Computed values

| Compound | Space group | System | Method | Remark | Result |
|---|---|---|---|---|---|
| MgVF6 | P-1 | - | r2SCAN+U | - | hull distance 0.0 meV per atom; mass density 3.15 g/cm³ |
| Sr4BiI5 | C2/m | point defect I(Bi), in the growth that favours it most | r2SCAN+rVV10 with HSE06 band edges | further charges may be stable | E_form at the VBM (q = +2) -2.09 eV |
| SrRu2Ga2B | P4/mmm | - | DFT-r2SCAN | - | ratio of absorption cross-section to particle volume for a small sphere suspended in water at wavelengths of 400 to 700 nm 15 μm²/μm³; ratio of absorption cross-section to particle volume for a small sphere suspended in water at wavelengths of 700 to 1350 nm 9.1 μm²/μm³ |
| clinopyroxene CaZnGe2O6 | - | point defect H(i) | r2SCAN with HSE06 band edges | - | (+1/-1) level relative to the valence band maximum 3.87 eV; (+1/-1) level's depth below the conduction band minimum 0.64 eV |